| crystal | space group | method | result |
|---|---|---|---|
| Li₃MnV₂Se₆ | C2/m | r2SCAN | Mn 3d partial density of states at the Fermi level per eV per Mn atom 0.51; V 3d partial density of states at the Fermi level per eV per V atom 0.27; Se 4p partial density of states at the Fermi level per eV per Se atom 0.27 |
| Hf3NiRh2Ga3 | P-62m | r2SCAN | Hf 5d partial density of states at the Fermi level per eV per Hf atom 0.45; Ni 3d partial density of states at the Fermi level per eV per Ni atom 0.35; Rh 4d partial density of states at the Fermi level per eV per Rh atom 0.36; Ga 4s partial density of states at the Fermi level per eV per Ga atom 0.017; Ga 4p partial density of states at the Fermi level per eV per Ga atom 0.30 |
| La3CuGa3Ge2 | P-62m | r2SCAN | La 5d partial density of states at the Fermi level per eV per La atom 0.66; La 4f partial density of states at the Fermi level per eV per La atom 0.077; Cu 3d partial density of states at the Fermi level per eV per Cu atom 0.19; Ga 4s partial density of states at the Fermi level per eV per Ga atom 0.065; Ga 4p partial density of states at the Fermi level per eV per Ga atom 0.25; Ge 4s partial density of states at the Fermi level per eV per Ge atom 0.016 |
| dibarium nitride | P-3m1 | r2SCAN+rVV10 | Ba 5d partial density of states at the Fermi level per eV per Ba atom 0.64; N 2p partial density of states at the Fermi level per eV per N atom 0.14 |
| plutonium sesquicarbide | I-43d | r2SCAN | Pu 6d partial density of states at the Fermi level per eV per Pu atom 0.30; Pu 5f partial density of states at the Fermi level per eV per Pu atom 0.84; C 2p partial density of states at the Fermi level per eV per C atom 0.11 |
| Ca₂AgSb₂ | C2/m | r2SCAN+rVV10 | Ca 3d partial density of states at the Fermi level per eV per Ca atom 0.057; Ag 4d partial density of states at the Fermi level per eV per Ag atom 0.015; Sb 5s partial density of states at the Fermi level per eV per Sb atom 0.007; Sb 5p partial density of states at the Fermi level per eV per Sb atom 0.12 |
| Sc3NiRh | P21/m | r2SCAN | Sc 3d partial density of states at the Fermi level per eV per Sc atom 0.69; Ni 3d partial density of states at the Fermi level per eV per Ni atom 0.24; Rh 4d partial density of states at the Fermi level per eV per Rh atom 0.18 |
| Y₂GaSn₂ | C2/m | r2SCAN | Y 4d partial density of states at the Fermi level per eV per Y atom 0.49; Ga 4s partial density of states at the Fermi level per eV per Ga atom 0.009; Ga 4p partial density of states at the Fermi level per eV per Ga atom 0.10; Sn 5s partial density of states at the Fermi level per eV per Sn atom 0.014; Sn 5p partial density of states at the Fermi level per eV per Sn atom 0.17 |
| Pu₆VO₁₂ | P-1 | r2SCAN+U | Pu 6d partial density of states at the Fermi level per eV per Pu atom 0.021; Pu 5f partial density of states at the Fermi level per eV per Pu atom 1.39; V 3d partial density of states at the Fermi level per eV per V atom 0.10; O 2p partial density of states at the Fermi level per eV per O atom 0.039 |
| Ag₇S₅ | C2/m | r2SCAN | Ag 4d partial density of states at the Fermi level per eV per Ag atom 0.15; S 3p partial density of states at the Fermi level per eV per S atom 0.49 |
| La2RhIrB2N2 | P-4m2 | r2SCAN | La 5d partial density of states at the Fermi level per eV per La atom 0.25; La 4f partial density of states at the Fermi level per eV per La atom 0.037; Rh 4d partial density of states at the Fermi level per eV per Rh atom 0.14; Ir 5d partial density of states at the Fermi level per eV per Ir atom 0.17; B 2p partial density of states at the Fermi level per eV per B atom 0.17; N 2p partial density of states at the Fermi level per eV per N atom 0.057 |
| Sc2Ni | Fd-3m | r2SCAN | Sc 3d partial density of states at the Fermi level per eV per Sc atom 0.76; Ni 3d partial density of states at the Fermi level per eV per Ni atom 0.24 |
| ScHf₂Zn₃ | P4/mmm | r2SCAN | Sc 3d partial density of states at the Fermi level per eV per Sc atom 1.02; Hf 5d partial density of states at the Fermi level per eV per Hf atom 1.08; Zn 3d partial density of states at the Fermi level per eV per Zn atom 0.016 |
| Ta₅Al₃C | P6₃/mcm | r2SCAN | Ta 5d partial density of states at the Fermi level per eV per Ta atom 0.45; Al 3p partial density of states at the Fermi level per eV per Al atom 0.066; C 2p partial density of states at the Fermi level per eV per C atom 0.13 |
| Ba₅Si₄ | C2/m | r2SCAN | Ba 5d partial density of states at the Fermi level per eV per Ba atom 0.29; Si 3p partial density of states at the Fermi level per eV per Si atom 0.097 |
| CuAu₄Zn₇ | P-1 | r2SCAN | Cu 3d partial density of states at the Fermi level per eV per Cu atom 0.060; Au 5d partial density of states at the Fermi level per eV per Au atom 0.056; Zn 3d partial density of states at the Fermi level per eV per Zn atom 0.005 |
| Hf₃Ir₂Ga₃ | P-62m | r2SCAN | Hf 5d partial density of states at the Fermi level per eV per Hf atom 0.38; Ir 5d partial density of states at the Fermi level per eV per Ir atom 0.36; Ga 4s partial density of states at the Fermi level per eV per Ga atom 0.036; Ga 4p partial density of states at the Fermi level per eV per Ga atom 0.20 |
| GdPtSn | P-62m | r2SCAN | Gd 5d partial density of states at the Fermi level per eV per Gd atom 0.36; Gd 4f partial density of states at the Fermi level per eV per Gd atom 0.020; Pt 5d partial density of states at the Fermi level per eV per Pt atom 0.13; Sn 5s partial density of states at the Fermi level per eV per Sn atom 0.026; Sn 5p partial density of states at the Fermi level per eV per Sn atom 0.16 |
| YbSe4Cl6 | P-1 | r2SCAN+rVV10 | Yb 5d partial density of states at the Fermi level per eV per Yb atom 0.015; Yb 4f partial density of states at the Fermi level per eV per Yb atom 3.51; Se 4p partial density of states at the Fermi level per eV per Se atom 0.21; Cl 3p partial density of states at the Fermi level per eV per Cl atom 0.11 |
| Pd4Pt5Sn4 | I4/m | r2SCAN | Pd 4d partial density of states at the Fermi level per eV per Pd atom 0.31; Pt 5d partial density of states at the Fermi level per eV per Pt atom 0.32; Sn 5s partial density of states at the Fermi level per eV per Sn atom 0.085; Sn 5p partial density of states at the Fermi level per eV per Sn atom 0.32 |
| LaCoCuGe₂ | I-4m2 | r2SCAN | La 5d partial density of states at the Fermi level per eV per La atom 0.41; La 4f partial density of states at the Fermi level per eV per La atom 0.080; Co 3d partial density of states at the Fermi level per eV per Co atom 0.42; Cu 3d partial density of states at the Fermi level per eV per Cu atom 0.085; Ge 4s partial density of states at the Fermi level per eV per Ge atom 0.024; Ge 4p partial density of states at the Fermi level per eV per Ge atom 0.23 |
| Au₄SiSb | P-1 | r2SCAN | Au 5d partial density of states at the Fermi level per eV per Au atom 0.081; Si 3p partial density of states at the Fermi level per eV per Si atom 0.29; Sb 5s partial density of states at the Fermi level per eV per Sb atom 0.010; Sb 5p partial density of states at the Fermi level per eV per Sb atom 0.58 |
| Ti₂Cd | I4/mmm | r2SCAN | Ti 3d partial density of states at the Fermi level per eV per Ti atom 0.68; Cd 4d partial density of states at the Fermi level per eV per Cd atom 0.007 |
| K₄CaCe₃S₈ | R-3m | r2SCAN+rVV10 | Ca 3d partial density of states at the Fermi level per eV per Ca atom 0.022; Ce 5d partial density of states at the Fermi level per eV per Ce atom 0.045; Ce 4f partial density of states at the Fermi level per eV per Ce atom 4.45; S 3p partial density of states at the Fermi level per eV per S atom 0.057 |